Simulation summary

Task: estimate the DFT (PBEsol) result for cubic Li2InPb (Fm-3m, no. 225).
Answer: unit cell volume 324.7 Å³ and number of atoms in the cell 16

Q: What does DFT (PBE) give for AuCu3-type LaPb3?
A: The unit cell volume is 123.4 Å³ and the number of atoms in the cell is 4.

Q: What does r²SCAN+rVV10 give for trigonal Ga2ZrS4 (P3m1, no. 156)?
A: The unit cell volume (7 atoms) is 156.5 Å³.

Q: What does DFT (r2SCAN) give for InSb?
A: The unit cell volume (Z = 4) is 281.7 Å³ and the volume per atom is 35.21 Å³.